With r²SCAN+rVV10, we obtain for amorphous Al39Hf37Nb24 oxide (remark: a learned potential made the glass) a harmonic specific heat at 100 K of 0.148 J/g·K, a harmonic specific heat at 150 K of 0.233 J/g·K, a harmonic specific heat at 200 K of 0.304 J/g·K, a harmonic specific heat at 250 K of 0.359 J/g·K, a harmonic specific heat at 300 K of 0.401 J/g·K and a harmonic specific heat at 400 K of 0.457 J/g·K. Calculations on rhombohedral Hf3 Sb2 [R3̄m] with r²SCAN+SOC yield a mean atomic volume of 24.0 A^3/atom.